compound & symmetry & method & result \\
\hline
Tl4ICl3 & Im-3m & r2SCAN+rVV10 & volume of the conventional unit cell 479.5 Å³; number of formula units Z 2; volume per atom 29.97 Å³ \\
TlHSe & I4mm & LDA & volume of the conventional unit cell (Z = 2) 135.3 Å³; volume per atom 22.55 Å³ \\
half-Heusler MgNiBi & - & r2SCAN & unit cell volume (12 atoms) 238.2 Å³; volume per atom 19.85 Å³ \\
Bi3Se4 & R-3m & optB88-vdW & unit cell volume (hexagonal axes, 21 atoms) 624.5 Å³ \\